Simulation summary

Within r2SCAN meta-GGA, La3Pt6Zn2 intermetallic in Im-3m is found to have an electron population outside the atomic regions per formula unit of 0.07.

Within r2SCAN meta-GGA, YZr8 in I4/mmm is found to have an electron population outside the atomic regions per formula unit of 0.04.